Calculated properties

formula; space group; case; method; remark; result
Ca4SbSe2Cl; I4/mmm; -; SCAN+rVV10; doubtful; electron effective mass m* 0.41 m₀
brownmillerite Ca2Fe2O5; -; -; r2SCAN+U; -; "phonon contribution to the Helmholtz free energy (T = 50 K) 61 meV/atom; phonon contribution to the Helmholtz free energy (T = 100 K) 59 meV/atom; phonon contribution to the Helmholtz free energy (T = 200 K) 50 meV/atom; phonon contribution to the Helmholtz free energy (T = 298 K) 34 meV/atom; phonon contribution to the Helmholtz free energy (T = 600 K) -56 meV/atom; phonon contribution to the Helmholtz free energy (T = 1000 K) -230 meV/atom"
Ca5TeSe4; Immm; at 0.5 GPa; r2SCAN; -; "lowest ω_opt(Γ) (< 0 if imaginary) 69.68 cm-1; average ε_∞ 5.290; zero-frequency electronic refractive index (directional average) 2.300"
In3AsS3; Cm; -; HSE06; -; calculated minimum direct band gap 1.32 eV
Ti3Mo2Au; P4/mmm; -; r2SCAN; -; density of electronic states at ε_F 0.92 per eV per atom
Cs3HgMn2Cl9; R-3m; -; r2SCAN+U+rVV10; -; electron effective mass m* 0.72 m₀
AgV2Ga4; I4/mmm; -; PET-OMAD-S (machine-learned potential); -; atomic volume 15 Å3/atom
TaVGe; I4/mmm; -; HSE06; doubtful: it includes the strain energy of another functional's geometry; total energy with respect to the P4/nmm structure 13.00 meV/atom
Ta(110)–KCl(001) (rock salt type) interface; -; -; r2SCAN+rVV10; this method failed a lab check: a work of adhesion's change between two substrates; "ideal work of separation 0.370 J/m²; W_adh (upper limit 2 × metal surface energy) 0.368 J/m²; contact angle θ 151 degrees"
glassy HfLaOx (Hf:La = 80:20); -; -; r2SCAN+rVV10; a learned potential made the glass; "dens. 8.653 g cm⁻³; modulus of elasticity 135.803 GPa; avg. CN of cations 6.553; mean bond distance 2.200 angstrom; formation energy per atom (E_form) -3.753 eV atom⁻¹"
Rb2Bi2NpS6; C2/m; -; r2SCAN+rVV10; -; "zz component of the Rb electric-field-gradient tensor in its principal axis system -4.87 ×10²¹ V/m²; EFG asymmetry (Rb) 0.25; Rb quadrupolar coupling constant C_Q (absolute value) 15.7 MHz; highest Rb NQR frequency 7.94 MHz; zz component of the Bi electric-field-gradient tensor in its principal axis system -4.12 ×10²¹ V/m²; EFG asymmetry (Bi) 0.97"
Ca3Cu7Zn2; R-3m; -; r2SCAN; -; formation energy from the elements -0.1 eV atom⁻¹